Calculated properties

Within r²SCAN, La4NiRh3 in #25 is found to have a volume of 23.5 Å³/atom.

RuIr4Ni5 in #156 was studied in GGA-PBEsol, where its volume equals 12.5 Å³/atom.

Within GGA-PBEsol, KAlGeO4 in #82 is found to have a volume of 16.1 Å³/atom.

Ba2GaSi in #38 was studied in GGA-PBEsol (remark: doubtful: two programs disagree under PBEsol), where its volume equals 31.8 Å³/atom.